At the GGA-PBEsol level, CsInZnF6 [P312] shows a unit cell volume of 170.7 Å³ and a number of formula units Z of 1.
According to r²SCAN, ordered Si₀.₅Ge₀.₅ [P6̄m2] has a conventional cell volume of 85.76 Å³ and a number of atoms in the cell of 4.
According to PET-MAD-S 1.6 (machine-learned potential), GeSiCSn [Cm] has a cell volume V (Z = 4) of 292.2 Å³.
At the r²SCAN level, CdVO₂(PO₄) [P1] shows a unit-cell volume of 106.1 Å³ and a number of formula units Z of 1.
At the r2SCAN+U level, Rb3Co4O8 [C2] shows a unit-cell volume (Z = 2) of 514.8 Å³.
At the MACE-MPA-0 (machine-learned potential) level, InFeIr₂ intermetallic [Fm3̄m] shows a unit cell volume of 249.4 Å³ and a number of formula units Z of 4.
According to r2SCAN+rVV10, the rubidium vanadium selenide Rb₃VSe₄ [Pnma] has a unit-cell volume of 1058 Å³, a number of atoms in the cell of 32 and a volume per atom of 33.06 Å³.
According to GGA-PBEsol, TaIr₃ intermetallic [P6₃/mmc] has a unit cell volume (Z = 2) of 117.1 Å³.
At the GGA-PBEsol level, Lu₄In₄AlGaN₁₀ [Pm] shows a unit cell volume of 241.2 Å³ and a number of formula units Z of 1.
At the GGA-PBE level, Nb₂Mn₃Ga intermetallic [P6₃/mmc] shows a cell volume V of 166.8 Å³, a number of formula units Z of 2 and a volume per atom of 13.90 Å³.
At the rev-vdW-DF2 level, the cesium cadmium thallium chloride CsCdTlCl₆ [P312] shows a cell volume (Z = 1) of 313.1 Å³ and a volume per atom of 34.78 Å³.
According to GGA-PBE, the rubidium chromium chloride RbCrCl₃ [Pm3̄m] has a cell volume (Z = 1) of 126.0 Å³.
According to GGA-PBEsol, In₅As₄Sb [R3m] has a volume of the conventional unit cell (hexagonal axes) of 883.5 Å³, a number of formula units Z of 3 and a volume per atom of 29.45 Å³.
At the r2SCAN+rVV10 level, ZrCuSiAs-type LaZnAsO shows a unit cell volume (Z = 2) of 150.0 Å³.
According to r2SCANh, the cesium lutetium oxide CsLuO₂ [P6₃/mmc] has a unit cell volume (Z = 2) of 140.7 Å³.
According to vdW-DF2, AlBNP [R3m] has a unit cell volume (hexagonal axes, Z = 3) of 147.4 Å³.